When monoclinic BeP2O6 (space group C2/m) is calculated with r²SCAN+rVV10, the lowest zone-centre optical mode frequency is 56 cm^-1 and the maximum zone-center phonon frequency with LO-TO splitting is 1367 cm^-1.

When triclinic SbPS4 (space group P-1) is calculated with r²SCAN+D4, the lowest zone-centre optical mode frequency is 51 cm^-1 and the maximum zone-center phonon frequency with LO-TO splitting is 615 cm^-1.